Calculated properties

Within r2SCAN, the (010) surface of BaYInO4 (Pca21) is found to have a surface energy of 0.71 J/m2. Within r2SCAN, orthorhombic LuPdGa (Pnma) is found to have an elastic constant (C44) of 51.3 GPa, an elastic constant (C55) of 16.8 GPa and an elastic constant (C66) of 26.9 GPa.